DFT results

* Sn3Si3C4Ge2 [Cm]: r2SCAN volume 16.5 Å³ per atom